First-principles data

When Cr2Ni13 (P-1) is calculated with DFT-r2SCAN, the formation energy relative to the convex hull is 38 meV/atom, the cohesive energy E_c is 4.46 eV/atom, the DOS at the Fermi level is 1.16 per eV per atom, the bare Sommerfeld coefficient is 41.0 mJ/(mol K²) and the D_calc is 8.88 g cm⁻³.
When La₂CdIn₅ (I4/mmm) is calculated with DFT-r2SCAN, the formation energy relative to the convex hull is 23 meV/atom, the cohesive energy E_c is 3.16 eV/atom, the DOS at the Fermi level is 0.50 per eV per atom, the bare Sommerfeld coefficient is 9.44 mJ/(mol K²) and the D_calc is 7.46 g cm⁻³.
When RhPt₃Cu₂ (P4/mmm) is calculated with DFT-r2SCAN, the formation energy relative to the convex hull is 26 meV/atom, the cohesive energy E_c is 5.16 eV/atom, the DOS at the Fermi level is 0.80 per eV per atom, the bare Sommerfeld coefficient is 11.40 mJ/(mol K²), the D_calc is 16.27 g cm⁻³ and the formation energy with SOC is -0.106 eV/atom.
We ran DFT-r2SCAN on Ag2Cu4F9 (C2/c) and found that its formation energy relative to the convex hull is 111 meV/atom, its cohesive energy E_c is 3.47 eV/atom, its DOS at the Fermi level is 0.34 per eV per atom, its bare Sommerfeld coefficient is 12.2 mJ/(mol K²) and its D_calc is 5.42 g cm⁻³.
When Mo3CrRh4 (I4/mmm) is calculated with DFT-r2SCAN, the formation energy relative to the convex hull is 52 meV/atom, the cohesive energy E_c is 5.41 eV/atom, the DOS at the Fermi level is 0.51 per eV per atom, the bare Sommerfeld coefficient is 9.68 mJ/(mol K²) and the D_calc is 11 g cm⁻³.
When Y₂ZrSb₃ (I4/mmm) is calculated with r2SCAN+rVV10, the formation energy relative to the convex hull is 67 meV/atom, the cohesive energy E_c is 4.99 eV/atom, the DOS at the Fermi level is 0.33 per eV per atom, the bare Sommerfeld coefficient is 4.68 mJ/(mol K²), the D_calc is 6.35 g cm⁻³ and the formation energy with SOC is -1.151 eV/atom.
When Y₈PTe₃Se₃ (R-3m) is calculated with r2SCAN+rVV10, the formation energy relative to the convex hull is 67 meV/atom, the cohesive energy E_c is 5.28 eV/atom, the DOS at the Fermi level is 0.34 per eV per atom, the bare Sommerfeld coefficient is 12.0 mJ/(mol K²), the D_calc is 5.53 g cm⁻³ and the formation energy with SOC is -1.683 eV/atom.
We ran DFT-r2SCAN on ScHfZr₄Ge₄ (P4/m) and found that its formation energy relative to the convex hull is 18 meV/atom, its cohesive energy E_c is 5.73 eV/atom, its DOS at the Fermi level is 0.64 per eV per atom, its bare Sommerfeld coefficient is 15.0 mJ/(mol K²), its D_calc is 7.52 g cm⁻³ and its formation energy with SOC is -0.867 eV/atom.
We ran DFT-r2SCAN on Hf₂Mn₇ (C2) and found that its formation energy relative to the convex hull is 66 meV/atom, its cohesive energy E_c is 3.99 eV/atom, its DOS at the Fermi level is 0.79 per eV per atom, its bare Sommerfeld coefficient is 16.74 mJ/(mol K²), its D_calc is 8.80 g cm⁻³ and its formation energy with SOC is -0.065 eV/atom.
When SrY₄Mg₅ (P4/mmm) is calculated with DFT-r2SCAN, the formation energy relative to the convex hull is 14 meV/atom, the cohesive energy E_c is 2.78 eV/atom, the DOS at the Fermi level is 0.86 per eV per atom, the bare Sommerfeld coefficient is 20.3 mJ/(mol K²) and the D_calc is 3.20 g cm⁻³.
We ran DFT-r2SCAN on Mg₉In₂Bi (P4/mmm) and found that its formation energy relative to the convex hull is 29 meV/atom, its cohesive energy E_c is 1.99 eV/atom, its DOS at the Fermi level is 0.38 per eV per atom, its bare Sommerfeld coefficient is 10.8 mJ/(mol K²), its D_calc is 3.99 g cm⁻³ and its formation energy with SOC is -0.106 eV/atom.
When Pt2Cu5B (Pbam) is calculated with DFT-r2SCAN, the formation energy relative to the convex hull is 79 meV/atom, the cohesive energy E_c is 4.70 eV/atom, the DOS at the Fermi level is 0.31 per eV per atom, the bare Sommerfeld coefficient is 5.84 mJ/(mol K²), the D_calc is 12.49 g cm⁻³ and the formation energy with SOC is -0.066 eV/atom.